Simulation summary

TaV4Sb4 (I4/m) was studied in r2SCAN+rVV10, where its share of sunlight that a flat surface absorbs equals 48 %, its transmittance of daylight through a film 10 nm thick equals 23 %, its plasmonic quality −ε1/ε2 at 633 nm equals 0.00 and its reflectance at 633 nm equals 51 %.